First-principles data

r2SCAN+U run on barium nickel uranium oxide (Ba2NiUO6) in #225 finished: saturation magnetization = 0.16 T
r2SCAN run on titanium iron germanide (TiFe6Ge) in #123 finished: saturation magnetization = 1.57 T, DOS spin polarization at E_F = -43 %
r2SCAN+U+rVV10 run on CrI2·2H2O in #12 finished: saturation magnetization = 0.31 T
r2SCAN run on BaIn(AsO4)2 in #12 finished: saturation magnetization = 0.062 T, DOS spin polarization at E_F = -98 %
r2SCAN run on Sc4NTe3 in #65 finished: saturation magnetization = 0.022 T, DOS spin polarization at E_F = 11 %
r2SCAN run on V6CrNi in Cmmm finished: saturation magnetization = 0.038 T, DOS spin polarization at E_F = 24 %
r2SCAN run on BaCoZn2Ge in P4/mmm finished: saturation magnetization = 0.11 T, DOS spin polarization at E_F = 38 %
r2SCAN+rVV10 run on Ba6InN in C2/m finished: saturation magnetization = 0.069 T, DOS spin polarization at E_F = 85 %
r2SCAN run on intermetallic ScCo4Sn in #216 finished: saturation magnetization = 0.98 T, DOS spin polarization at E_F = -93 %
r2SCAN run on intermetallic BaCa2MgPd in #123 finished: saturation magnetization = 0.055 T, DOS spin polarization at E_F = 10 %
r2SCAN+U run on ZnTiSn(PO4)3 in #161 finished: saturation magnetization = 0.052 T
r2SCAN run on intermetallic RhPd6Pt5 in #71 finished: saturation magnetization = 0.35 T, DOS spin polarization at E_F = -28 %